{"formula": "CdHg2In3Sb3S3", "sg": "Cm", "xc": "HSE06 hybrid DFT", "remark": "doubtful: the k-mesh, or the interpolation on it, may be too coarse", "orientationally averaged effective hole mass (harmonic average) [m_0]": 0.114}
{"formula": "Bi2Se3 (0001) on hexagonal MoTe2 (0001)", "xc": "r²SCAN+rVV10", "work of interfacial separation [J m⁻²]": 0.269, "shortest film–substrate distance [Å]": 3.65, "dipole-induced potential shift at the interface [eV]": 0.0988}
{"formula": "Cu2NbGe", "sg": "P4/mmm", "xc": "r2SCAN meta-GGA", "mean imaginary dielectric constant ε₂ due to interband transitions at wavelengths of 800 to 2500 nm": 18}
{"formula": "Pb7SnTe8", "sg": "Fm-3m", "case": "(100) surface", "xc": "the study of adsorption in HSE06+D4 (starting from r²SCAN+rVV10's structures)", "adsorption energy of oxygen from HSE06 with the D4 dispersion correction [eV]": 2.08}